Calculated properties

r2SCAN+rVV10 run on P3121 GeO2(10-11) on P42/mnm MgF2(100) finished: minimum interfacial distance = 1.77 Å
r2SCAN+rVV10 run on Fm-3m PtIn2(111) on P-6m2 InSe(0001) finished: minimum interfacial distance = 3.03 Å, interface dipole potential step ΔV = -0.15 eV